Simulation summary

ScPt on O-terminated diamond(001); r²SCAN with HSE06 band edges (remark: this method failed its lab check); electron barrier height 3.62 eV; hole barrier height 1.68 eV
Sc2NiPd (space group No. 123); r²SCAN; first-neighbor distance r(Sc–Ni) 2.74 angstrom; first-neighbor distance r(Sc–Pd) 2.84 angstrom
DyCo4B (space group No. 191); r²SCAN; shear elastic modulus 78.0 GPa; Young's modulus 203 GPa; negative ratio of transverse to axial strain 0.30; density 9.27 g/cm³; bulk modulus 169 GPa; universal anisotropy index A^U 0.07
Ti3TaS4 (space group No. 187); r²SCAN; enthalpy of formation -1.47 eV atom⁻¹